First-principles data

When Mo₂Pd₆Pt (space group C2/m) is calculated with r2SCAN meta-GGA, the DOS at E_F with SOC is 0.87 per eV per atom.
We ran r2SCAN meta-GGA on Ti₅WFe₄ (space group P4/mmm) and found that its DOS at E_F with SOC is 0.42 per eV per atom and its cohesive energy including spin-orbit coupling is 5.06 eV per atom.
When WRuIr2 (space group Cmcm) is calculated with r2SCAN meta-GGA, the DOS at E_F with SOC is 0.39 per eV per atom and the cohesive energy including spin-orbit coupling is 6.98 eV per atom.
When Fe₂Ni₃Ir₅ (space group C2/m) is calculated with r2SCAN meta-GGA, the DOS at E_F with SOC is 0.77 per eV per atom and the cohesive energy including spin-orbit coupling is 5.56 eV per atom.
We ran r2SCAN meta-GGA on La₆SnSb (space group P4/mmm) and found that its DOS at E_F with SOC is 1.28 per eV per atom.
When Sc₃HfCo₄ (space group Pmmm) is calculated with r2SCAN meta-GGA, the DOS at E_F with SOC is 0.35 per eV per atom and the cohesive energy including spin-orbit coupling is 4.92 eV per atom.
When Ti₆NbPt₅ (space group P2/m) is calculated with r2SCAN meta-GGA, the DOS at E_F with SOC is 0.68 per eV per atom and the cohesive energy including spin-orbit coupling is 5.82 eV per atom.
We ran r2SCAN meta-GGA on La₂NiCu₃Sn₄ (space group P4̄m2) and found that its DOS at E_F with SOC is 0.47 per eV per atom.
We ran r2SCAN+rVV10 on Y₆SnTe₃Se₂ (space group C2/m) and found that its DOS at E_F with SOC is 0.41 per eV per atom.
We ran r2SCAN meta-GGA on SrCu₂Sb₂ (space group I4/mmm) and found that its DOS at E_F with SOC is 0.35 per eV per atom.
When Au₃GaSb (space group P2₁/m) is calculated with r2SCAN meta-GGA, the DOS at E_F with SOC is 0.31 per eV per atom.
We ran r2SCAN meta-GGA on BaNiSn2 (space group Cmcm) and found that its DOS at E_F with SOC is 0.58 per eV per atom.
When HfSe (space group I4₁md) is calculated with r2SCAN meta-GGA, the DOS at E_F with SOC is 0.013 per eV per atom.
When CaYIr₂Ga (space group Imm2) is calculated with r2SCAN meta-GGA, the DOS at E_F with SOC is 0.54 per eV per atom.
When Sr₂Au₄Zn₅ (space group Fmmm) is calculated with r2SCAN meta-GGA, the DOS at E_F with SOC is 0.43 per eV per atom.
We ran r2SCAN meta-GGA on Ca₂Pt₄AgGa₃ (space group P4̄m2) and found that its DOS at E_F with SOC is 0.37 per eV per atom.